DFT results

formula & space group & system & functional & result & experimental value \\
\hline
SSn & Cmc2$_{1}$ & (150) face, terminated by Sn over S and Sn & r2SCAN+rVV10 & surface energy 0.45 J/m2 & - \\
CuPt$_{3}$Sc$_{4}$ & R$\bar{3}$m & - & DFT-r2SCAN & interband ε2 (0.5 eV) 107; interband ε2 (0.75 eV) 50; interband ε2 (1 eV) 21; interband ε2 (1.25 eV) 11; interband ε2 (1.5 eV) 7.8; interband ε2 (2 eV) 5.9 & - \\
FeHf$_{5}$Mn$_{4}$ & P4/mmm & - & DFT-r2SCAN & calculated band gap with spin-orbit coupling 0.00 eV & - \\
Cr$_{3}$Mg$_{2}$S$_{8}$Sc & R$\bar{3}$m & (0001) face, terminated by half a plane of Sc over Mg, from the bulk band edges & DFT-r2SCAN & surface electron affinity 3.61 eV & - \\
NaO$_{8}$W$_{2}$Y & I$\bar{4}$ & - & PET-OMAD-S (machine-learned potential) & elastic constant C44 24.38 GPa; Poisson's ratio (Hill average) 0.381; longitudinal speed of sound in a polycrystal 4.048 km/s; transverse speed of sound in a polycrystal 1.775 km/s; elastic Debye temperature 257.0 K & - \\
TaZn$_{3}$ & Pm$\bar{3}$m & - & the RPA on formation and cohesion (on r2SCAN's orbitals) & cohesive energy by the RPA 2.93 eV per atom; formation energy by the RPA -0.08 eV per atom & - \\
CoF$_{4}$Fe & Pnc2 & - & r2SCAN+U shifted to the HSE06 gap & onset of direct absorption at 1 per μm 3.62 eV; calculated onset above band gap 0.03 eV; onset of direct absorption at 10 per μm 6.70 eV; direct absorption at 589 nm 0.00 per μm; efficiency of an ideal solar cell 0.5 μm thick by direct absorption 0.4 % & - \\
layered antiperovskite I$_{2}$Na$_{4}$O & - & - & DFT-r2SCAN & shear modulus 14.4 GPa; Young's modulus 35.9 GPa; Poisson ratio 0.25; density 3.50 g/cm³; hydrostatic bulk modulus 23.5 GPa; universal anisotropy index 0.24 & bulk modulus = 52 GPa (tetragonal) \\
double perovskite Ba$_{2}$MoO$_{6}$Zn & - & - & MACE-MPA-0 (machine-learned potential) & volume 13.9 Å³/atom & - \\
AsCsLi & C2/m & - & r2SCAN+rVV10 & energy above hull 59 meV/atom; cohesive energy 2.46 eV/atom; density 4.12 g/cm³ & - \\
PtGe$_{2}$ on top of β-Ga$_{2}$O$_{3}$(010) & - & - & DFT-r2SCAN & interface energy 1.57 J/m² & - \\
AgF$_{6}$GaK$_{2}$ & Fm$\bar{3}$m & - & DFT-HSE06 & calculated band gap 4.27 eV & - \\